Computed values

When Al5Sb2As3 (Cm) is calculated with AM05 (remark: doubtful: it includes the strain energy of another functional's geometry), the formation energy is -0.25 eV atom⁻¹.

When Rb2SrPa2O7 (I4/mmm) is calculated with r2SCAN, the formation energy is -3.27 eV atom⁻¹.

We ran r2SCAN+D3(BJ)-ATM on ZrTi2Se6 (R-3) and found that its formation energy is -1.38 eV atom⁻¹.

When CuIn3P2S2 (P-4m2) is calculated with r2SCAN, the formation energy is -0.50 eV atom⁻¹.

We ran r2SCAN on sillenite Bi12TiO20 and found that its formation energy is -1.49 eV atom⁻¹.

When SrSeO4 (P21/c) is calculated with HSE06, the formation energy is -1.73 eV atom⁻¹. Experiment gives SrSeO4 (P21/c) a formation enthalpy of -1143 kJ/mol (298 K).

We ran HSE06 on TaNi6In (P4/mmm) (remark: doubtful: it includes the strain energy of another functional's geometry) and found that its formation energy is -0.22 eV atom⁻¹.

When Sr3CaNp2N6 (C2/m) is calculated with r2SCAN, the formation energy is -1.32 eV atom⁻¹.